Simulation summary

the Mg₄In₂N (103) surface (I4₁/amd, no. 141) (Mg₂In-terminated, with Mg₂InN beneath) was studied in r2SCAN, where its mean in-plane tensile surface stress equals 0.7 N/m.